Compound; Space group; System; Theory; Remark; Result
MgRb2CsBr5; Immm, orthorhombic; biaxial ε_∥ = -0.75%, (100) plane; DFT (PBEsol); -; "wavenumber of the lowest-lying optical phonon at the Brillouin zone centre (negative if imaginary) 35.65 1/cm; direction-averaged optical dielectric constant 2.909; n_avg (long-wavelength limit, mean over directions) 1.706"
C26H24Cl2CoN8O10S2; P-1, triclinic; -; r²SCAN+rVV10; -; "energy above hull (E_hull) 493 meV per atom; cohesive energy 4.70 eV per atom; mass per unit volume 1.78 g/cc"
TlRbFr2Cl6; Fm-3m, cubic; -; r²SCAN+rVV10; -; cell volume per atom 35.4 Å3/atom
RhAgCdH6; F-43m, cubic; -; DFT (r2SCAN); -; calculated minimum vertical band gap 3.314 eV
KPr(SO4)2; P-1; (010) surface, ending in O over O and K; DFT (r2SCAN); -; surface formation energy 0.26 J m⁻²
OsY2NaO6; P2_1/c, monoclinic; -; DFT (r2SCAN); -; Os-projected spin moment magnitude from a calculation with spin-orbit coupling 1.33 Bohr magnetons
Rh2Si deposited on InP (100); -; -; r²SCAN with HSE06 band edges; "this method failed a lab check: a barrier's change between two contacts on one III–V crystal; this method failed a lab check: a barrier's change between two nitrides or other such compounds on Si or Ge"; "n-type SBH 0.44 eV; p-type SBH 0.90 eV"
Ag3NO3Se; R3c; +1% uniaxial strain along [1-100]; M06-SX; -; calculated minimum vertical band gap 2.350 eV